First-principles data

TiTa (space group P2$_{1}$/m, #11) / r²SCAN / plasma frequency: 3.18 eV / Fermi velocity v$_{F}$ (rms): 2.48 ×10⁵ m/s / ρλ: 13.4 ×10⁻¹⁶ Ω m² / min. plasma freq.: 2.87 eV / maximum plasma energy ħω_p: 3.47 eV / ρ × λ (best axis): 12.2 ×10⁻¹⁶ Ω m²
CsK$_{2}$At$_{3}$ (space group P$\bar{3}$m1, #164) / HSE / calculated bandgap energy: 3.95 eV
nickel metavanadate (space group P4$_{2}$/mnm, #136) / r2SCAN+U+rVV10 / E$_{f}$: -2.01 eV per atom
CrPd$_{14}$Sn (space group P4/mmm, #123) / r²SCAN / bulk elastic modulus: 176 GPa
Cu$_{2}$MgSnTe$_{4}$ (space group I$\bar{4}$, #82), (103)-oriented surface, Sn termination above Te, from the bulk band edges / HSE / E$_{vac}$ − E$_{CBM}$: 4.63 eV
AgInTeS (space group Cc, #9), T = 300 K / r2SCAN+rVV10 / 50% thermal conductivity accumulation frequency at 100 nm grain size: 26 cm^-1 / 90% thermal conductivity accumulation frequency at 100 nm grain size: 80 cm^-1
Ba$_{2}$CuNiO$_{4}$ (space group C2/m, #12), -1% isotropic strain within the (001) plane / GGA-PBEsol / minimum optical phonon frequency ω$_{min}$ at the Γ point (imaginary modes negative): 42.17 cm^-1
TiGa$_{3}$/Ge(001) Schottky contact / r²SCAN / interface energy: 0.89 J/m2
Fe$_{2}$BP$_{3}$O$_{12}$ (space group P6$_{3}$/m, #176) / r2SCAN+U / pressure coefficient of the highest-frequency mode: 8.0 cm-1/GPa / mode Grüneisen parameter γ(ω$_{max}$): 0.42 / lowest mode gamma of vibrations at 50 cm-1 or higher: -0.7 / modulus of volume elasticity: 73 GPa
VNiP (space group Pnma, #62), (111)-oriented surface / r²SCAN / specific surface energy: 2.02 J/m2
Si3TeS2 (space group P3m1) / vdW-DF3-opt2 / average volume per atom: 20.3 Å3/atom
Pr$_{3}$Tl (space group Pm$\bar{3}$m, #221) / r²SCAN / bulk elastic modulus: 41 GPa
Ca$_{4}$Cu$_{2}$Al$_{3}$ (space group C2/m, #12) / r²SCAN / C$_{44}$: 28.7 GPa / C$_{55}$: 20.8 GPa / C$_{66}$: 36.2 GPa / C$_{15}$: -3.3 GPa / C$_{25}$: -4.2 GPa / C$_{35}$: 2.8 GPa
Hf$_{2}$Ru$_{5}$GeB$_{2}$ (space group P4/mbm, #127) / r²SCAN / n(Ge 4p) per atom summed over filled states: 2.7 / germanium 4p band centre (filled states only, Fermi level at zero): -4.04 eV / n(B 2p) per atom summed over filled states: 2.4 / boron 2p band centre (filled states only, Fermi level at zero): -4.19 eV
Sc6As2PSe3 (space group C2/m) / HISS+SOC / DOS within ~0.4 eV of E$_{F}$: 0.308 states/eV per atom
NaGaBr4 (space group Pnma) / HSE / calculated direct band gap: 4.78 eV / calculated band gap in the presence of spin-orbit coupling: 4.68 eV
Cd$_{2}$GeSiAs$_{4}$ (space group I$\bar{4}$, #82), cadmium vacancy, 2c position, (x, y, z) = (0, 0.5, 0.25), growth chemical potentials minimizing the defect's E$_{form}$ / r2SCAN+rVV10 with HSE06 band edges / formation energy in the +2 charge state with the Fermi level at the valence band maximum: 2.37 eV / formation energy in the 0 charge state with the Fermi level at the valence band maximum: 2.21 eV / formation energy in the -1 charge state with the Fermi level at the valence band maximum: 2.22 eV / formation energy in the -2 charge state with the Fermi level at the valence band maximum: 2.29 eV
ZnSiSb2 (space group I-42d) / r2SCAN + SOC (remark: The undoped crystal's own electrons and holes change the coefficient by 10 μV/K or more up to 10¹⁹ per cm³ at 900 K, and the second set's often at heavier doping and lower temperature too. Those values hang on the gap, and on giving electrons and holes the same relaxation time. r2SCAN usually makes a gap too narrow. HSE06 gives these bands a gap of 1.02 eV) / undoped thermopower S at 600 K with relaxation time inversely proportional to the DOS: 337 μV K⁻¹ / undoped thermopower S at 900 K with relaxation time inversely proportional to the DOS: 241 μV K⁻¹
TmAgSi (space group P$\bar{6}$2m, #189), electrons in the conduction band / r2SCAN + SOC (remark: The undoped crystal's own electrons and holes change the coefficient by 10 μV/K or more up to 10²⁰ per cm³ at 300 K, up to 10²¹ at 600 K and up to 10²¹ at 900 K, and the second set's often at heavier doping and lower temperature too. Those values hang on the overlap, and on giving electrons and holes the same relaxation time. r2SCAN can close a real gap. In the DFT code and without spin-orbit coupling, HSE06 gives these bands no gap) / thermopower at 600 K for a doping level of 1e+18 cm⁻³: -15 μV K⁻¹ / thermopower at 600 K for a doping level of 1e+19 cm⁻³: -15 μV K⁻¹ / thermopower at 600 K for a doping level of 1e+20 cm⁻³: -18 μV K⁻¹ / thermopower at 600 K for a doping level of 1e+21 cm⁻³: -27 μV K⁻¹
In$_{4}$As$_{3}$P (space group Pmm2, #25) / a search for surface states (r2SCAN+rVV10) (remark: may differ on a face or cut of like energy) / calculated energy depth to which empty surface states extend into the bandgap: 0.00 eV / calculated in-gap extent of occupied surface states above the bulk VBM: 0.00 eV / calculated energy range of the band gap covered by surface states: 0.00 eV
C$_{2}$N$_{3}$S$_{3}$ (space group P2$_{1}$/c, #14) / r2SCAN+rVV10 / E$_{f}$: 0.42 eV per atom
PbSb2S4 (space group R-3m) / r2SCAN+rVV10 / elastic constant C$_{13}$: 22.35 GPa / elastic constant C$_{33}$: 44.48 GPa / elastic constant C$_{44}$: 21.97 GPa / ν (Hill average): 0.252
Be$_{2}$H$_{3}$BO$_{5}$ (space group P1, #1) / optPBE-vdW (remark: doubtful: it includes the strain energy of another functional's geometry) / E$_{f}$: -2.13 eV per atom
C5H9NO6S (space group P-1) / r2SCAN+rVV10 / electric field gradient (EFG) V$_{zz}$ at nitrogen nuclei: 2.70 ×10²¹ V/m² / electric field gradient asymmetry η at the nitrogen nucleus: 0.26 / modulus of the nitrogen nuclear quadrupole coupling e²Qq/h: 1.33 MHz / position of the highest-frequency peak in the nitrogen NQR spectrum: 1.09 MHz / electric field gradient (EFG) V$_{zz}$ at sulfur nuclei: -24.9 ×10²¹ V/m² / electric field gradient asymmetry η at the sulfur nucleus: 0.67
Sc$_{6}$BS$_{5}$ (space group C2/m, #12) / r²SCAN / interband ε$_{2}$ at 0.5 eV: 13 / interband ε$_{2}$ at 0.75 eV: 9.3 / interband ε$_{2}$ at 1 eV: 5.6 / interband ε$_{2}$ at 1.25 eV: 3.2 / interband ε$_{2}$ at 1.5 eV: 2.6 / interband ε$_{2}$ at 2 eV: 7.2
BaSrIn$_{2}$N$_{2}$ (space group Imma, #74) / SG4 / E$_{f}$: -0.39 eV per atom
Ba$_{8}$IrAu$_{2}$ (space group C2/m, #12) / r²SCAN / E$_{f}$: -0.39 eV per atom
AgCu$_{2}$SbS$_{4}$ (space group I$\bar{4}$2m, #121), substitutional holmium impurity at the silver site, in the growth regime where the defect forms most readily / r2SCAN with HSE06 band edges (remark: further charges may be stable) / midgap formation energy: 2.13 eV
Ti$_{2}$TaW$_{6}$ (space group C2/m, #12) / r²SCAN / n(Ti 3d) per atom summed over filled states: 2.9 / titanium 3d band centre (filled states only, Fermi level at zero): -1.60 eV / n(Ta 5d) per atom summed over filled states: 4.0 / tantalum 5d band centre (filled states only, Fermi level at zero): -2.22 eV / n(W 5d) per atom summed over filled states: 5.0 / tungsten 5d band centre (filled states only, Fermi level at zero): -2.35 eV
Ta$_{2}$Mn$_{21}$C$_{6}$ (space group Fmm2, #42) / r²SCAN / density of states at the Fermi energy including spin-orbit interaction: 0.50 per eV per atom / cohesive energy including spin-orbit coupling: 4.44 eV per atom
Hf3Pt2S7Se3 (space group P3m1) / DFT-LDA (remark: doubtful: it includes the strain energy of another functional's geometry) / E$_{f}$: -1.13 eV per atom
Ca3Ni6Sn5 (space group Immm) / r²SCAN / Ca 3d partial density of states at the Fermi level per eV per Ca atom: 0.29 / Ni 3d partial density of states at the Fermi level per eV per Ni atom: 0.72 / Sn 5s partial density of states at the Fermi level per eV per Sn atom: 0.054 / Sn 5p partial density of states at the Fermi level per eV per Sn atom: 0.45